Computed values

SrCoF<sub>4</sub> (P2<sub>1</sub>, #4) by r²SCAN+U -> convex hull distance ΔE<sub>hull</sub> 28 meV per atom, mass per unit volume 4.46 g/cm3
CeCdAsO (P4/nmm, #129) by DFT-r2SCAN -> convex hull distance ΔE<sub>hull</sub> 0.0 meV per atom, energy of cohesion 4.64 eV/atom, mass per unit volume 7.02 g/cm3
HgAuF<sub>5</sub> (P-1, #2) by r²SCAN+rVV10 -> convex hull distance ΔE<sub>hull</sub> 22 meV per atom, energy of cohesion 2.68 eV/atom, mass per unit volume 8.68 g/cm3, formation energy per atom including spin-orbit coupling -1.400 eV/atom
Cm(NO<sub>3</sub>)(SO<sub>4</sub>)·3H<sub>2</sub>O (P2<sub>1</sub>/m, #11) by r²SCAN+rVV10 -> convex hull distance ΔE<sub>hull</sub> 0.0 meV per atom, energy of cohesion 4.32 eV/atom, mass per unit volume 4.08 g/cm3, total magnetization 0.00 μB per formula unit, formation energy per atom including spin-orbit coupling -1.441 eV/atom
PbCu(HF<sub>2</sub>)F<sub>4</sub> (P-1, #2) by DFT-r2SCAN -> convex hull distance ΔE<sub>hull</sub> 71 meV per atom, energy of cohesion 3.52 eV/atom, mass per unit volume 5.63 g/cm3, formation energy per atom including spin-orbit coupling -1.889 eV/atom
BaMnO2Cl (Cmcm) by r²SCAN+U -> convex hull distance ΔE<sub>hull</sub> 0.0 meV per atom, mass per unit volume 4.17 g/cm3
YPu<sub>2</sub>F<sub>11</sub> (Ibam, #72) by r²SCAN+U -> convex hull distance ΔE<sub>hull</sub> 48 meV per atom, mass per unit volume 5.62 g/cm3
Ca<sub>2</sub>LuRuO<sub>6</sub> (P2<sub>1</sub>/c, #14) by DFT-r2SCAN -> convex hull distance ΔE<sub>hull</sub> 0.0 meV per atom, energy of cohesion 5.93 eV/atom, mass per unit volume 6.04 g/cm3
RaPb2As2 (R-3m) by r²SCAN+rVV10 -> convex hull distance ΔE<sub>hull</sub> 0.0 meV per atom, energy of cohesion 3.43 eV/atom, mass per unit volume 8.04 g/cm3, formation energy per atom including spin-orbit coupling -0.595 eV/atom
BaCaOsO<sub>6</sub> (P312, #149) by DFT-r2SCAN -> convex hull distance ΔE<sub>hull</sub> 37 meV per atom, energy of cohesion 5.31 eV/atom, mass per unit volume 5.19 g/cm3, formation energy per atom including spin-orbit coupling -2.052 eV/atom
Ra<sub>2</sub>GdMoO<sub>6</sub> (I4/mmm, #139) by r²SCAN+U -> convex hull distance ΔE<sub>hull</sub> 0.0 meV per atom, mass per unit volume 8.50 g/cm3, formation energy per atom including spin-orbit coupling -2.979 eV/atom
C8H18ClLiN2O4 (Fdd2) by r²SCAN+rVV10 -> convex hull distance ΔE<sub>hull</sub> 123 meV per atom, energy of cohesion 4.27 eV/atom, mass per unit volume 1.33 g/cm3